DFT results

## CaGeSe2 [Pm], electrons
HSE06+SOC results
peak thermoelectric power factor per relaxation time at 300 K for a thermopower magnitude of 100 μV/K or more: 3.8 ×10¹⁰ W/(m K² s)
peak thermoelectric power factor per relaxation time at 600 K for a thermopower magnitude of 100 μV/K or more: 11 ×10¹⁰ W/(m K² s)
peak thermoelectric power factor per relaxation time at 900 K for a thermopower magnitude of 100 μV/K or more: 35 ×10¹⁰ W/(m K² s)

## triclinic sodium copper molybdenum oxide Na4CuMo3O12 [P-1]
r2SCAN+U results
Weiss constant θ: -24 K